DFT results

We ran DFT (r2SCAN) on orthorhombic Y3TaO7 (yttrium tantalum oxide) (space group C222_1) and found that its highest polar longitudinal frequency is 894 cm-1.
We ran hybrid DFT (HSE06) on tetragonal Zr-Mo-Ru compound ZrMoRu (space group I4mm) and found that its density of states within about 0.2 eV of the Fermi level is 0.510 states/eV per atom and its mean Fermi velocity is 4.657 10⁵ m/s.
When monoclinic CoSr2I6 (cobalt strontium iodide) (space group C2/m) is calculated with hybrid DFT (HSE06), the calculated band gap is 2.12 eV.
We ran r²SCAN+rVV10 shifted to the HSE06 gap on monoclinic C12H12Cl6Cu2Zr (space group P2_1/m) and found that its refractive index at 589 nm (along b) is 1.93, its refractive index at 589 nm (nearly perpendicular to the ab plane) is 1.96 and its refractive index at 589 nm (at 4° from a) is 2.03.
We ran hybrid DFT (HSE06) on a (11-20)-oriented surface of hexagonal BaPd2Ge (barium palladium germanide) (space group P6_3/mmc) (thickness t = 8.8 Å) and found that its calculated band gap is 0.00 eV.
When the Br_Se defect in rhombohedral Ga7Se10 (gallium selenide) (space group R32) (crystallographic site 9d, x/a = 0.59, y/b = 0, z/c = 0) is calculated with r²SCAN+rVV10 with HSE06 band edges (remark: further charges may be stable), the emission width at 300 K (hole capture at charge -1) is 0.44 eV.
We ran r²SCAN+rVV10 on C6H6N2O (space group P21/c) and found that its mean Bader basin volume (C) is 9.2 Å³, its mean Bader basin volume (H) is 4.7 Å³, its mean Bader basin volume (O) is 17.6 Å³ and its mean Bader basin volume (N) is 16.3 Å³.
We ran r²SCAN+U+rVV10 on Fe2SnBr8 (space group C2/m) and found that its Neel temperature is 27 K, its mean field temperature is 57 K, its Curie Weiss temperature is -116 K, its magnon bandwidth is 6.0 meV, its fastest magnon speed is 3.1 km/s and its slowest magnon speed is 1.9 km/s.
When Ni4Pd3Cu (space group P4/mmm) is calculated with DFT (r2SCAN), the volume is 12.4 Å³/atom.
We ran DFT (r2SCAN) on orthorhombic La3SiN4F (space group Pnma) and found that its rms displacement at 298 K (La, a) is 0.072 Å, its rms displacement at 298 K (La, b) is 0.068 Å, its rms displacement at 298 K (La, c) is 0.075 Å, its rms displacement at 298 K (Si, a) is 0.061 Å, its rms displacement at 298 K (Si, b) is 0.058 Å and its rms displacement at 298 K (Si, c) is 0.061 Å.
We ran r²SCAN with HSE06 band edges on the Mg_Cu defect in orthorhombic copper cadmium germanium selenide (growth conditions giving the lowest defect formation energy) and found that its formation energy with Fermi level in mid gap is 0.41 eV.
We ran r²SCAN+rVV10 on tetragonal NaIn3P2Te2 (space group P-4m2) (biaxial ε∥ = -2%, (001) plane) and found that its volume is 30.3 Å³/atom.
When tetragonal Y-Pd-Zn-Ga compound Y2Pd4ZnGa3 (space group P-4m2) is calculated with DFT (r2SCAN), the absorption of a small sphere in water (400 to 700 nm) is 30 μm²/μm³ and the absorption of a small sphere in water (700 to 1350 nm) is 4.1 μm²/μm³.
We ran r²SCAN + spin-orbit coupling on p-type conduction in orthorhombic SrAu2GeSe4 (space group I222) (remark: The undoped crystal's own electrons and holes change the coefficient by 10 μV/K or more up to 10¹⁸ per cm³ at 900 K, and the second set's often at heavier doping and lower temperature too. Those values hang on the gap, and on giving electrons and holes the same relaxation time. r2SCAN usually makes a gap too narrow. HSE06 gives these bands a gap of 1.11 eV) and found that its Seebeck coefficient at 900 K (doping 1e+18 per cm³) is 278 μV/K, its Seebeck coefficient at 900 K (doping 1e+19 per cm³) is 368 μV/K, its Seebeck coefficient at 900 K (doping 1e+20 per cm³) is 186 μV/K and its Seebeck coefficient at 900 K (doping 1e+21 per cm³) is 45 μV/K.
We ran r²SCAN+U, at the ground state's structure on orthorhombic CaLuAlO4 (calcium lutetium aluminum oxide) (space group Pnma) and found that its estimated depth of Ce³⁺'s 5d level below the conduction band is 0.99 eV.
We ran DFT (r2SCAN) on tetragonal LaRu4B4 (lanthanum ruthenium boride) (space group P4_2/n) and found that its field gradient Vzz (La) is 16.5 ×10²¹ V/m², its field gradient's asymmetry (La) is 0.00, its quadrupole coupling size (La) is 82.4 MHz, its highest NQR line (La) is 17.7 MHz, its field gradient Vzz (Ru) is 6.77 ×10²¹ V/m² and its field gradient's asymmetry (Ru) is 0.54.
We ran DFT (r2SCAN) on rhombohedral Ba6AgAu2N (barium silver gold nitride) (space group R3) and found that its field gradient Vzz (Ag) is -1.10 ×10²¹ V/m², its field gradient's asymmetry (Ag) is 0.00, its field gradient Vzz (N) is -0.32 ×10²¹ V/m², its field gradient's asymmetry (N) is 0.00, its quadrupole coupling size (N) is 0.157 MHz and its highest NQR line (N) is 0.118 MHz.
We ran r²SCAN+rVV10 with HSE06 band edges on Fm-3m Yb (111)/P-3m1 HfS2 (0001) (remark: this method failed a lab check: a barrier's change between two metals on one substrate) and found that its electron barrier is 0.30 eV and its hole barrier is 1.55 eV.
We ran r²SCAN+rVV10 on BaCu2BiSb (space group P4/nmm) and found that its unscreened plasma energy of free electrons is 4.49 eV, its least unscreened plasma energy over polarisations is 2.24 eV, its lowest plasmon is 11.95 eV, its sunlight absorbed by an opaque piece is 49 %, its daylight through a 10 nm film is 30 % and its width of hyperbolic range is 0.31 eV.
We ran hybrid DFT (HSE06) on monoclinic InGa3P3As (space group Cm) and found that its calculated band gap is 1.80 eV.
We ran r²SCAN+rVV10 on Hg2GaCl (space group P21/m) and found that its colour CIELAB (L*) is 75, its colour CIELAB (a*) is -3, its colour CIELAB (b*) is -8 and its colour CIELAB (C*) is 9.
When the (110) surface of Gd2Ni2In (space group Cmmm) (ending in Gd over Ni) is calculated with DFT (r2SCAN), the tensile surface stress averaged over directions is 1.2 N/m.
When triclinic C8H20N14Ni (space group P-1) is calculated with r²SCAN+rVV10, the elastic constant (C11) is 43.1 GPa, the elastic constant (C12) is 28.7 GPa, the elastic constant (C13) is 15.4 GPa, the elastic constant (C22) is 46.7 GPa, the elastic constant (C23) is 14.6 GPa and the elastic constant (C33) is 25.6 GPa.
When monoclinic Na2ZnInF8 (sodium zinc indium fluoride) (space group P2/m) is calculated with hybrid DFT (HSE06), the calculated least direct gap is 1.84 eV.